1. rhombohedral gadolinium orthoaluminate (GdAlO3) (space group R-3c): r2SCAN isochoric heat capacity CV at T = 50 K 14.5 J/(mol K), isochoric heat capacity CV at T = 100 K 34.5 J/(mol K), isochoric heat capacity CV at T = 200 K 69.5 J/(mol K), isochoric heat capacity CV at T = 298 K 91.5 J/(mol K), isochoric heat capacity CV at T = 600 K 114.5 J/(mol K), isochoric heat capacity CV at T = 1000 K 120.5 J/(mol K)